Calculated properties

We ran r²SCAN+rVV10, harmonic on monoclinic Os3P3Te2Se in P2_1/c (element: Te) and found that its single-axis r.m.s. atomic displacement √⟨u²⟩ of Te at T = 298 K (r2SCAN with van der Waals correction) is 0.054 Å.